First-principles data

With HSE06, we obtain for tetragonal CrRhSbO6 (space group P42nm, No. 102) a largest magnitude of the magnetisation integrated over one Cr-centred atomic sphere of 2.39 μ_B and a largest magnitude of the magnetisation integrated over one Rh-centred atomic sphere of 0.51 μ_B.
With r2SCAN+SOC, we obtain for n-type carriers in cubic lead(II) titanate (space group Pm-3m, No. 221) a maximum PF/τ at 300 K of 42 ×10¹⁰ W/(m K² s), a maximum PF/τ at 600 K of 81 ×10¹⁰ W/(m K² s) and a maximum PF/τ at 900 K of 120 ×10¹⁰ W/(m K² s).
Calculations on CuAlP2S6 (space group R3) with r2SCAN and r2SCAN+rVV10 yield a largest electro-optic tensor element rij of 1.73 pm/V, a (n³r)_max of 15.2 pm/V and a maximum n³r/ε with ε along the applied field of 3.07 pm/V.
Calculations on Zn2RhF8 (space group C2/m) with r2SCAN yield a stiffness coefficient c11 of 127 GPa, a stiffness coefficient c12 of 37.5 GPa, a stiffness coefficient c13 of 67.5 GPa, a stiffness coefficient c22 of 169 GPa, a stiffness coefficient c23 of 36.3 GPa and a stiffness coefficient c33 of 118 GPa.